Crystal	Symmetry	Functional	Result
potassium titanium phosphide (K2TiP2)	Ibam	r2SCAN+rVV10	principal component of the electric field gradient at the potassium site -1.42 ×10²¹ V/m²; EFG asymmetry parameter η at the K site 0.74; magnitude of CQ(K) 2.08 MHz; highest nuclear quadrupole resonance frequency of potassium 1.13 MHz; principal component of the electric field gradient at the titanium site -5.14 ×10²¹ V/m²; EFG asymmetry parameter η at the Ti site 0.12
lanthanum cobalt hydride (LaCoH6)	R-3m	r2SCAN	principal component of the electric field gradient at the lanthanum site 6.65 ×10²¹ V/m²; EFG asymmetry parameter η at the La site 0.00; magnitude of CQ(La) 33.1 MHz; highest nuclear quadrupole resonance frequency of lanthanum 7.10 MHz; principal component of the electric field gradient at the cobalt site -2.21 ×10²¹ V/m²; EFG asymmetry parameter η at the Co site 0.00
cadmium indium fluoride (CdInF5)	C2/c	r2SCAN	principal component of the electric field gradient at the cadmium site -9.09 ×10²¹ V/m²; EFG asymmetry parameter η at the Cd site 0.04; principal component of the electric field gradient at the indium site 9.09 ×10²¹ V/m²; EFG asymmetry parameter η at the In site 0.38; magnitude of CQ(In) 170 MHz; highest nuclear quadrupole resonance frequency of indium 27.9 MHz
Nb8C3N2	C2/m	r2SCAN	principal component of the electric field gradient at the nitrogen site -0.42 ×10²¹ V/m²; EFG asymmetry parameter η at the N site 0.78; magnitude of CQ(N) 0.210 MHz; highest nuclear quadrupole resonance frequency of nitrogen 0.198 MHz
intermetallic Fe3Sn	Pm-3m	r2SCAN	principal component of the electric field gradient at the iron site -5.07 ×10²¹ V/m²; EFG asymmetry parameter η at the Fe site 0.00; principal component of the electric field gradient at the tin site 0.00 ×10²¹ V/m²
Cs2Cu(CO3)2	Fdd2	r2SCAN+U	principal component of the electric field gradient at the cesium site 5.06 ×10²¹ V/m²; EFG asymmetry parameter η at the Cs site 0.43; magnitude of CQ(Cs) 0.419 MHz; highest nuclear quadrupole resonance frequency of cesium 0.088 MHz; principal component of the electric field gradient at the copper site -10.5 ×10²¹ V/m²; EFG asymmetry parameter η at the Cu site 0.20
FrCaAsO4	P21/m	r2SCAN	principal component of the electric field gradient at the arsenic site 3.12 ×10²¹ V/m²; EFG asymmetry parameter η at the As site 0.62; magnitude of CQ(As) 23.5 MHz; highest nuclear quadrupole resonance frequency of arsenic 12.5 MHz
Y6Se2S3	R-3m	r2SCAN	principal component of the electric field gradient at the selenium site 2.06 ×10²¹ V/m²; EFG asymmetry parameter η at the Se site 0.00
yttrium indium carbide (Y3InC3)	Pmma	r2SCAN	principal component of the electric field gradient at the indium site -12.1 ×10²¹ V/m²; EFG asymmetry parameter η at the In site 0.06; magnitude of CQ(In) 226 MHz; highest nuclear quadrupole resonance frequency of indium 37.6 MHz
LiIn2GeBr5	Cmc21	r2SCAN+rVV10	principal component of the electric field gradient at the lithium site 0.067 ×10²¹ V/m²; EFG asymmetry parameter η at the Li site 0.04; magnitude of CQ(Li) 0.065 MHz; highest nuclear quadrupole resonance frequency of lithium 0.033 MHz; principal component of the electric field gradient at the germanium site -3.20 ×10²¹ V/m²; EFG asymmetry parameter η at the Ge site 0.33
intermetallic Y2PdZn	P4/mmm	r2SCAN	principal component of the electric field gradient at the zinc site 1.20 ×10²¹ V/m²; EFG asymmetry parameter η at the Zn site 0.00; magnitude of CQ(Zn) 3.55 MHz; highest nuclear quadrupole resonance frequency of zinc 1.07 MHz
Rb2Ga2Sb2Se	C2/m	r2SCAN+rVV10	principal component of the electric field gradient at the selenium site 34.4 ×10²¹ V/m²; EFG asymmetry parameter η at the Se site 0.14
lanthanum tantalum oxide (LaTa3O9)	Pnma	r2SCAN	principal component of the electric field gradient at the lanthanum site 21.0 ×10²¹ V/m²; EFG asymmetry parameter η at the La site 0.51; magnitude of CQ(La) 105 MHz; highest nuclear quadrupole resonance frequency of lanthanum 21.8 MHz
AcInIO6	P312	r2SCAN	principal component of the electric field gradient at the iodine site 1.28 ×10²¹ V/m²; EFG asymmetry parameter η at the I site 0.00; magnitude of CQ(I) 21.2 MHz; highest nuclear quadrupole resonance frequency of iodine 6.37 MHz; principal component of the electric field gradient at the oxygen site 10.6 ×10²¹ V/m²; EFG asymmetry parameter η at the O site 0.49
europium magnesium vanadium oxide (Eu2MgVO6)	C2/m	r2SCAN	principal component of the electric field gradient at the magnesium site -0.28 ×10²¹ V/m²; EFG asymmetry parameter η at the Mg site 0.46; magnitude of CQ(Mg) 1.34 MHz; highest nuclear quadrupole resonance frequency of magnesium 0.386 MHz; principal component of the electric field gradient at the vanadium site -0.94 ×10²¹ V/m²; EFG asymmetry parameter η at the V site 0.83
calcium gallium niobium oxide (CaGaNbO5)	C2/c	r2SCAN	principal component of the electric field gradient at the calcium site 5.29 ×10²¹ V/m²; EFG asymmetry parameter η at the Ca site 0.10; magnitude of CQ(Ca) 5.22 MHz; highest nuclear quadrupole resonance frequency of calcium 1.12 MHz; principal component of the electric field gradient at the gallium site 3.22 ×10²¹ V/m²; EFG asymmetry parameter η at the Ga site 0.34
Sc6Ga2CO	Fm-3m	r2SCAN	principal component of the electric field gradient at the scandium site -6.92 ×10²¹ V/m²; EFG asymmetry parameter η at the Sc site 0.00; magnitude of CQ(Sc) 36.8 MHz; highest nuclear quadrupole resonance frequency of scandium 7.89 MHz; principal component of the electric field gradient at the gallium site 0.00 ×10²¹ V/m²; principal component of the electric field gradient at the carbon site 0.00 ×10²¹ V/m²
Sc4FeSe	Pnma	r2SCAN	principal component of the electric field gradient at the iron site -2.89 ×10²¹ V/m²; EFG asymmetry parameter η at the Fe site 0.92; principal component of the electric field gradient at the selenium site -1.58 ×10²¹ V/m²; EFG asymmetry parameter η at the Se site 0.91
cesium potassium copper chloride (Cs2KCuCl6)	Fm-3m	r2SCAN+rVV10	principal component of the electric field gradient at the cesium site 0.00 ×10²¹ V/m²; principal component of the electric field gradient at the potassium site 0.077 ×10²¹ V/m²; EFG asymmetry parameter η at the K site 0.00; magnitude of CQ(K) 0.113 MHz; highest nuclear quadrupole resonance frequency of potassium 0.056 MHz; principal component of the electric field gradient at the copper site 0.00 ×10²¹ V/m²
C17H15BF2N2O2	P-1	r2SCAN+rVV10	principal component of the electric field gradient at the boron site 0.25 ×10²¹ V/m²; EFG asymmetry parameter η at the B site 0.82; magnitude of CQ(B) 0.246 MHz; highest nuclear quadrupole resonance frequency of boron 0.136 MHz
Y2CrCoSi2C	Cm	r2SCAN	principal component of the electric field gradient at the chromium site -4.34 ×10²¹ V/m²; EFG asymmetry parameter η at the Cr site 0.18; magnitude of CQ(Cr) 15.7 MHz; highest nuclear quadrupole resonance frequency of chromium 7.92 MHz; principal component of the electric field gradient at the cobalt site 2.05 ×10²¹ V/m²; EFG asymmetry parameter η at the Co site 0.45
LiBeInBr4	P21/m	r2SCAN+rVV10	principal component of the electric field gradient at the lithium site -0.097 ×10²¹ V/m²; EFG asymmetry parameter η at the Li site 0.18; magnitude of CQ(Li) 0.094 MHz; highest nuclear quadrupole resonance frequency of lithium 0.047 MHz; principal component of the electric field gradient at the beryllium site 0.061 ×10²¹ V/m²; EFG asymmetry parameter η at the Be site 0.98
Yb3Cu2O4Br2	I4/mmm	r2SCAN+rVV10	principal component of the electric field gradient at the copper site 9.03 ×10²¹ V/m²; EFG asymmetry parameter η at the Cu site 0.00; magnitude of CQ(Cu) 48.0 MHz; highest nuclear quadrupole resonance frequency of copper 24.0 MHz; principal component of the electric field gradient at the oxygen site 5.68 ×10²¹ V/m²; EFG asymmetry parameter η at the O site 0.27
MgZnSi2O6	C2/c	r2SCAN	principal component of the electric field gradient at the magnesium site -1.41 ×10²¹ V/m²; EFG asymmetry parameter η at the Mg site 0.24; magnitude of CQ(Mg) 6.77 MHz; highest nuclear quadrupole resonance frequency of magnesium 2.01 MHz; principal component of the electric field gradient at the zinc site -9.46 ×10²¹ V/m²; EFG asymmetry parameter η at the Zn site 0.31
sodium copper plutonium sulfide (Na4CuPu3S8)	R-3m	r2SCAN	principal component of the electric field gradient at the copper site 0.48 ×10²¹ V/m²; EFG asymmetry parameter η at the Cu site 0.00; magnitude of CQ(Cu) 2.57 MHz; highest nuclear quadrupole resonance frequency of copper 1.29 MHz
CaPbTeO6	P312	r2SCAN	principal component of the electric field gradient at the calcium site -0.43 ×10²¹ V/m²; EFG asymmetry parameter η at the Ca site 0.00; magnitude of CQ(Ca) 0.429 MHz; highest nuclear quadrupole resonance frequency of calcium 0.092 MHz; principal component of the electric field gradient at the lead site 18.1 ×10²¹ V/m²; EFG asymmetry parameter η at the Pb site 0.00
intermetallic Mg2PdIn	P63/mmc	r2SCAN	principal component of the electric field gradient at the magnesium site -0.73 ×10²¹ V/m²; EFG asymmetry parameter η at the Mg site 0.00; magnitude of CQ(Mg) 3.52 MHz; highest nuclear quadrupole resonance frequency of magnesium 1.06 MHz; principal component of the electric field gradient at the palladium site 1.29 ×10²¹ V/m²; EFG asymmetry parameter η at the Pd site 0.00
PbSn2Cl6	P21/c	r2SCAN+rVV10	principal component of the electric field gradient at the lead site 17.5 ×10²¹ V/m²; EFG asymmetry parameter η at the Pb site 0.14; principal component of the electric field gradient at the tin site -9.02 ×10²¹ V/m²; EFG asymmetry parameter η at the Sn site 0.11
Pt2Sn	I4/mmm	r2SCAN	principal component of the electric field gradient at the tin site -10.2 ×10²¹ V/m²; EFG asymmetry parameter η at the Sn site 0.00
B8 beryllium selenide	-	r2SCAN	principal component of the electric field gradient at the beryllium site 0.03 ×10²¹ V/m²; EFG asymmetry parameter η at the Be site 0.00; magnitude of CQ(Be) 0.038 MHz; highest nuclear quadrupole resonance frequency of beryllium 0.019 MHz; principal component of the electric field gradient at the selenium site -3.99 ×10²¹ V/m²; EFG asymmetry parameter η at the Se site 0.00
intermetallic Rh3Pt3Zn2	Pmmm	r2SCAN	principal component of the electric field gradient at the zinc site -0.22 ×10²¹ V/m²; EFG asymmetry parameter η at the Zn site 0.94; magnitude of CQ(Zn) 0.650 MHz; highest nuclear quadrupole resonance frequency of zinc 0.174 MHz
ZrCrP	I4/mmm	r2SCAN	principal component of the electric field gradient at the zirconium site -4.89 ×10²¹ V/m²; EFG asymmetry parameter η at the Zr site 0.00; magnitude of CQ(Zr) 20.8 MHz; highest nuclear quadrupole resonance frequency of zirconium 6.25 MHz; principal component of the electric field gradient at the chromium site -5.96 ×10²¹ V/m²; EFG asymmetry parameter η at the Cr site 0.51